DFT results

According to r²SCAN+U, Ca1 Mn5 O18 Y6 in P2₁ has a volume of 11.6 Å³ per atom.
At the PET-OMat-S (machine-learned potential) level, Co1 Cu5 Pt6 in Immm shows a volume of 13.8 Å³ per atom.